Task: estimate the M06 result for tetragonal ZnAl2SiN4 [I-42m, #121].
Answer: theoretical band gap 5.61 eV

Q: What does HSE give for rhombohedral Na4ScRh3O8 [R-3m, #166]?
A: The theoretical band gap is 3.16 eV.

Task: estimate the r²SCAN result for cubic ordered Hf0.5Zr0.5Fe2 [F-43m, #216].
Answer: theoretical band gap 0.00 eV

Task: estimate the GGA-PBEsol result for hexagonal CsTaBr3 [P63/mmc, #194] (in the unit cell of CsTaCl3).
Answer: theoretical band gap 0.00 eV

Q: What does HSE give for the (110) surface plane of orthorhombic WSnS3Se [Imm2, #44] (5.1 Å slab)?
A: The theoretical band gap is 0.00 eV.

Q: What does PBEsol+D3 give for trigonal Hg5ZnS3Se3 [P3m1, #156]?
A: The theoretical band gap is 0.00 eV.

Task: estimate the M05-2X result for trigonal ordered Li0.5Na0.5AgSe [P-3m1, #164].
Answer: theoretical band gap 3.64 eV

Task: estimate the r²SCAN result for rhombohedral Hf3B2C2 [R-3m, #166].
Answer: theoretical band gap 0.00 eV

Q: What does HSE give for CsTeF5 [Pnma]?
A: The theoretical band gap is 6.39 eV.

Q: What does LAK give for cubic Pt3Al [Pm-3m, #221] (biaxially strained by +0.8% in the (110) plane)?
A: The theoretical band gap is 0.00 eV.

Task: estimate the r²SCAN result for trigonal Er2O2S [P-3m1, #164] (remark: 4f levels left out).
Answer: theoretical band gap 3.45 eV

Task: estimate the r2SCAN+rVV10 result for triclinic CsAg2AuBr8 [P-1, #2].
Answer: theoretical band gap 0.68 eV